Task: estimate the r2SCAN result for MnAu8In2 (Immm).
Answer: energy above hull 16 meV/atom, cohesive energy 3.40 eV/atom, states at Fermi level 0.34 per eV per atom, unenhanced Sommerfeld coefficient 8.8 mJ/(mol K²), density 14.94 g/cm³ and formation energy with spin-orbit coupling -0.184 eV/atom

Task: estimate the r2SCAN result for Rh2CrGe (P4/mmm).
Answer: energy above hull 86 meV/atom, cohesive energy 4.92 eV/atom, states at Fermi level 0.55 per eV per atom, unenhanced Sommerfeld coefficient 5.20 mJ/(mol K²) and density 9.91 g/cm³

Q: What does r2SCAN give for Mg6NiPd5 (Cmmm)?
A: The energy above hull is 17 meV/atom, the cohesive energy is 3.56 eV/atom, the states at Fermi level is 0.33 per eV per atom, the unenhanced Sommerfeld coefficient is 9.4 mJ/(mol K²) and the density is 6.63 g/cm³.

Task: estimate the r2SCAN result for La2Rh4SnAs3 (P-4m2).
Answer: energy above hull 72 meV/atom, cohesive energy 5.12 eV/atom, states at Fermi level 0.73 per eV per atom, unenhanced Sommerfeld coefficient 17.2 mJ/(mol K²), density 8.90 g/cm³ and formation energy with spin-orbit coupling -0.968 eV/atom